DFT results

According to r2SCAN+U, Cr₃FeZn₂O₈ (R-3m, No. 166) (600 K) has a cubic force at classical thermal amplitudes (% of harmonic) of 21, a four-phonon percentage of the total scattering rate of heat-carrying phonons of 9 and a coherences' conductivity κ_C as a percentage of total lattice thermal conductivity of 3.

At the r2SCAN+U level, CoGeB₂O₆ (R-3, No. 148) (600 K) shows a cubic force at classical thermal amplitudes (% of harmonic) of 17, a four-phonon percentage of the total scattering rate of heat-carrying phonons of 8 and a coherences' conductivity κ_C as a percentage of total lattice thermal conductivity of 5.